According to r²SCAN, GaAl$_{4}$N$_{3}$O$_{3}$ in Pmm2 has a cell volume (Z = 1) of 126.6 Å³. According to GGA-PBE, Ni$_{3}$Co$_{3}$Mn$_{2}$ in P$\bar{4}$m2 has a unit-cell volume of 88.68 Å³, a number of atoms in the cell of 8 and a volume per atom of 11.09 Å³. At the GGA-PBEsol level, LaCsSi$_{2}$O$_{6}$ in P4/mmm shows a volume of the unit cell of 107.3 Å³ and a number of formula units Z of 1. At the mBEEF level, Mo$_{2}$WNb in P4/mmm shows a unit cell volume (4 atoms) of 63.31 Å³ and a volume per atom of 15.83 Å³. At the GGA-PBEsol level, LaMnSb2 in P4/nmm shows a volume of the conventional unit cell of 197.5 Å³, a number of formula units Z of 2 and a volume per atom of 24.68 Å³. At the r²SCAN level, GaAl$_{2}$Zr$_{6}$C$_{3}$ in C2/m shows a unit cell volume of 412.0 Å³, a number of formula units Z of 2 and a volume per atom of 17.17 Å³. At the HSE level, GaNiPtHf in P$\bar{6}$m2 shows a cell volume (8 atoms) of 125.8 Å³ and a volume per atom of 15.72 Å³. At the r²SCAN+D4 level, SI$_{5}$PO in P1 shows a unit cell volume (8 atoms) of 300.8 Å³ and a volume per atom of 37.60 Å³. At the AM05 level, In$_{2}$Rh in Fm$\bar{3}$m shows a conventional cell volume of 248.5 Å³ and a number of atoms in the cell of 12. At the HSE level, SnMgSrSe$_{4}$ in Fdd2 shows a cell volume V of 6550 Å³, a number of atoms in the cell of 224 and a volume per atom of 29.24 Å³. At the r²SCAN level, MgBaPH in P3m1 shows a unit-cell volume (Z = 1) of 85.13 Å³ and a volume per atom of 21.28 Å³. At the r²SCAN+rVV10 level, C19H12O2S2 in C2/c shows a cell volume V (Z = 4) of 1403 Å³. At the r²SCAN level, Ni$_{6}$Fe$_{5}$Ge in Immm shows a volume of the unit cell of 272.2 Å³, a number of atoms in the cell of 24 and a volume per atom of 11.34 Å³. According to r²SCAN, LiMnF4 in I41md has a cell volume (24 atoms) of 265.9 Å³. According to SOGGA, CaS3 in Aea2 has a unit cell volume of 335.3 Å³ and a number of atoms in the cell of 16. At the PET-MAD-S 1.6 (machine-learned potential) level, NaLiAs2F12 in R-3m shows a unit cell volume (hexagonal axes) of 699.2 Å³ and a number of formula units Z of 3. According to r²SCAN, Li2SrO2 in P-3m1 has a conventional cell volume (Z = 1) of 59.83 Å³. At the GGA-PBEsol level, InBaSiH in P3m1 shows a volume of the unit cell (4 atoms) of 89.00 Å³. According to PBE+D4, wurtzite CdSe in P63mc has a unit cell volume of 116.2 Å³ and a number of formula units Z of 2. According to optB86b-vdW, Ti2PNCl2 in P-3m1 has a volume of the unit cell (12 atoms) of 194.2 Å³. According to HSE12s, InBiNa$_{2}$Se$_{4}$ in P2/m has a unit cell volume (Z = 1) of 204.2 Å³. At the vdW-DF-cx level, Cd$_{3}$GeI$_{8}$ in R$\bar{3}$m shows a cell volume (hexagonal axes, Z = 3) of 1274 Å³. According to LAK, CsCl-type GaRu has a unit-cell volume of 28.06 Å³ and a number of formula units Z of 1. According to HSE06+D3, gamma-H4NBr in P4/nmm has a unit-cell volume (12 atoms) of 134.5 Å³. According to GGA-PBEsol, Na2PdS2 in Cmc21 has a unit cell volume (20 atoms) of 394.5 Å³. At the AM05 level, Cd$_{2}$MgBeTe$_{2}$Se$_{2}$ in Cmm2 shows a cell volume V (Z = 2) of 442.8 Å³. At the PET-MAD-S 1.6 (machine-learned potential) level, Pt$_{2}$PdTe$_{3}$ in Cmc2$_{1}$ shows a cell volume (24 atoms) of 532.2 Å³. At the r²SCAN level, V4ZnAlC2 in P-6m2 shows a unit cell volume of 94.75 Å³ and a number of formula units Z of 1. At the LDA level, Ga$_{2}$FeSe$_{4}$ in P$\bar{4}$2m (remark: not the ground state) shows a unit cell volume of 159.1 Å³, a number of formula units Z of 1 and a volume per atom of 22.73 Å³. At the HSE level, CuSc$_{2}$La in P4mm shows a unit cell volume (Z = 1) of 99.40 Å³ and a volume per atom of 24.85 Å³. According to r²SCAN, cubic perovskite PaRbO$_{3}$ has a cell volume of 84.15 Å³ and a number of formula units Z of 1. According to PET-MAD-S 1.6 (machine-learned potential), Zr$_{3}$HfC$_{2}$N$_{2}$ in Cmmm has a unit cell volume of 199.7 Å³ and a number of formula units Z of 2.